ZrHf2S (Cmcm) was studied in r2SCAN+SOC, where its unit cell volume equals 303.6 Å³ and its number of formula units Z equals 4.
Within DFT (LDA), HfO8V3 (P2/m, #10) is found to have a unit cell volume (12 atoms) of 121.3 Å³.
GeZr2 (I4/mcm, #140) was studied in DFT-HSE06, where its cell volume V equals 238.6 Å³ and its number of formula units Z equals 4.
Within DFT-r2SCAN, C2MoTi (P6_3/mmc, #194) is found to have a unit cell volume (8 atoms) of 80.72 Å³.